Calculations on MgPtIn (F-43m, cubic) with r²SCAN yield a density of 8.81 g/cm^3, an E_compound − E_competing phases of 2 meV/atom, an E_coh per atom of 3.94 eV atom⁻¹ and a DOS at EF of 0.42 per eV per atom.